DFT results

At the r2SCAN+U level, Cs2KVOF5 [I4mm, tetragonal] shows an energy of formation of -3.06 eV per atom.

According to r²SCAN, Mg2Si [Fm-3m] has an energy of formation of -0.20 eV per atom. Experiment gives it a formation enthalpy of -63.59 kJ/mol, or -0.2197 eV/atom (cubic).

At the r²SCAN level, Li4CuWO6 [C2] shows an energy of formation of -2.06 eV per atom.

According to r²SCAN, Zn7O2(AsO6)(AsO4) [Imma, orthorhombic] has an energy of formation of -1.57 eV per atom.

At the r²SCAN level, ordered Ir3Sn0.5Ge0.5 [P42/mcm, tetragonal] shows an energy of formation of 0.01 eV per atom.

According to r²SCAN, rock-salt TaC [Fm-3m] has an energy of formation of -0.67 eV per atom. As measured, it has a formation enthalpy of -34 kcal/mol (298 K).

According to r2SCAN+rVV10, a substitutionally disordered alloy of Ge0.068Cd0.932Se [P63mc, hexagonal] has an energy of formation of -0.66 eV per atom.

According to r²SCAN, Cr2NbO3 [P4/mmm] has an energy of formation of -1.88 eV per atom.

At the r²SCAN level, CrNiRuRh [Pmmm, orthorhombic] shows an energy of formation of 0.01 eV per atom.

At the r²SCAN level, ZrNi2Sn2 [P4/nmm, tetragonal] shows an energy of formation of -0.25 eV per atom.

According to GGA-PBEsol, CuRhSe2 [R-3m, rhombohedral] has an energy of formation of -0.16 eV per atom.

According to r²SCAN, LaRuSiO5 [P212121] has an energy of formation of -2.62 eV per atom.

According to LDA, ZrNbC [P-3m1] (2 + 2 superlattice) (remark: doubtful: it includes the strain energy of another functional's geometry) has an energy of formation of -0.58 eV per atom.

At the r2SCAN+rVV10 level, Sn2Sb2STe4 [P-3m1, trigonal] shows an energy of formation of -0.24 eV per atom.

At the GGA-PBEsol level, ScC3O6H3 [R3m, rhombohedral] shows an energy of formation of -1.40 eV per atom.

According to r²SCAN, Rb2AlH2F3 [Cmmm, orthorhombic] has an energy of formation of -2.22 eV per atom.

According to r²SCAN, In2GaSb3 [C2/c, monoclinic] has an energy of formation of 0.00 eV per atom.

At the r²SCAN level, RhPt3Ge4 [Pm, monoclinic] shows an energy of formation of -0.53 eV per atom.

According to GGA-PBEsol, EuCoRh4P2 [Immm, orthorhombic] has an energy of formation of -0.78 eV per atom.

At the r²SCAN level, W2RuCo3 [R-3m, rhombohedral] shows an energy of formation of 0.13 eV per atom.

According to r²SCAN, MgGeTeO6 [P-31c, trigonal] has an energy of formation of -1.79 eV per atom.

At the r²SCAN level, CuMn2S3 [Ibam, orthorhombic] shows an energy of formation of -0.75 eV per atom.

At the r2SCAN+U level, ZnFeP2O7 [P-1, triclinic] shows an energy of formation of -2.24 eV per atom.

At the r²SCAN level, Tb2O(SeO3)2 [P42/ncm, tetragonal] shows an energy of formation of -2.35 eV per atom.